compound & symmetry & case & functional & remark & result \\
\hline
B1 MgO & - & +1.12% [001]/[110] shear strain & DFT-PBEsol & - & average nearest-neighbour interatomic distance 2.108 angstrom; minimum distance from Mg to its nearest neighbors 2.108 angstrom; longest Mg bond length in the first coordination shell 2.108 angstrom \\
S3 Se1 Sn1 Ta1 & Pm & freestanding sheet, 1L & r2SCAN+D3(BJ) & - & average nearest-neighbour interatomic distance 2.488 angstrom; out-of-plane distance between the outermost atoms 2.969 angstrom; a-axis lattice constant 3.595 angstrom; lattice constant b 6.524 angstrom \\
LiCdP & F-43m & on the lattice of LiZnP & DFT-PBEsol & - & average nearest-neighbour interatomic distance 2.462 angstrom; mean distance between the cadmium site and the 4 closest atoms 2.462 angstrom \\
Ge3 Si1 Ti2 & C2 & (100) slab, film 8.7 angstroms in thickness & DFT-PBE & - & average nearest-neighbour interatomic distance 2.577 angstrom; extent of the slab's atomic coordinates along the surface normal 7.016 angstrom; minimum nearest-neighbour distance 2.540 angstrom \\
S1 Se7 W4 & P3m1 & (0001) plane strained biaxially by +2.4%, remaining dimensions unchanged & PBE+D3(BJ) & - & average nearest-neighbour interatomic distance 2.532 angstrom; minimum distance from Se to its nearest neighbors 2.548 angstrom; longest Se bond length in the first coordination shell 2.557 angstrom \\
Rb3 Sb1 & Fm$\bar{3}$m & in the unit cell of K$_{3}$Sb & DFT-PBEsol & doubtful & average nearest-neighbour interatomic distance 3.636 angstrom; mean distance between the rubidium site and the 8 closest atoms 3.636 angstrom \\
H2 Nb1 & Fm$\bar{3}$m & in the unit cell of VH$_{2}$ & DFT-PBEsol & - & average nearest-neighbour interatomic distance 1.803 angstrom; mean distance between the niobium site and the 8 closest atoms 1.803 angstrom \\
NiCuSb2 & P-3m1 & (11-20) surface, 6.1 Å film & DFT-r2SCAN & - & average nearest-neighbour interatomic distance 2.542 angstrom; extent of the slab's atomic coordinates along the surface normal 4.160 angstrom; minimum nearest-neighbour distance 2.494 angstrom \\
Rb2 Te1 & Fm$\bar{3}$m & in the unit cell of K$_{2}$Te & DFT-PBEsol & - & average nearest-neighbour interatomic distance 3.491 angstrom; mean distance between the rubidium site and the 4 closest atoms 3.491 angstrom \\
Al3 As1 Sb2 & I$\bar{4}$m2 & in the unit cell of Al$_{3}$PSb$_{2}$ & DFT-PBEsol & - & average nearest-neighbour interatomic distance 2.543 angstrom; mean distance between the arsenic site and the 4 closest atoms 2.479 angstrom \\
Br1 I7 Pb2 Sn2 & - & freestanding sheet & DFT-PBE & - & average nearest-neighbour interatomic distance 3.171 angstrom; out-of-plane distance between the outermost atoms 3.768 angstrom; a-axis lattice constant 9.184 angstrom; lattice constant b 15.92 angstrom; average bond length from Br to its 3 closest atoms 3.056 angstrom; average bond length from I to its 3 closest atoms 3.249 angstrom \\
MnP-type PdSi & Pnma & (001) surface, 12.2 Å film & DFT-PBEsol & - & average nearest-neighbour interatomic distance 2.420 angstrom; extent of the slab's atomic coordinates along the surface normal 10.98 angstrom; minimum nearest-neighbour distance 2.405 angstrom \\
C2 Nb1 Zr1 & R$\bar{3}$m & (11$\bar{2}$0) slab, film 6.5 angstroms in thickness & DFT-PBE & - & average nearest-neighbour interatomic distance 2.116 angstrom; extent of the slab's atomic coordinates along the surface normal 4.748 angstrom; minimum nearest-neighbour distance 2.050 angstrom \\
Mn1 Mo1 & Cmmm & (010) slab, film 6.4 angstroms in thickness & DFT-PBEsol & doubtful & average nearest-neighbour interatomic distance 2.515 angstrom; extent of the slab's atomic coordinates along the surface normal 4.255 angstrom; minimum nearest-neighbour distance 2.481 angstrom \\
InSbTe2 & I4/mcm & on the lattice of InGaTe2 & DFT-PBEsol & - & average nearest-neighbour interatomic distance 3.100 angstrom; mean distance between the antimony site and the 4 closest atoms 3.020 angstrom \\
B1 Ga1 P2 & P3m1 & (0001) plane strained biaxially by +2%, remaining dimensions unchanged & DFT-PBEsol & - & average nearest-neighbour interatomic distance 2.094 angstrom; minimum distance from Ga to its nearest neighbors 2.270 angstrom; longest Ga bond length in the first coordination shell 2.349 angstrom \\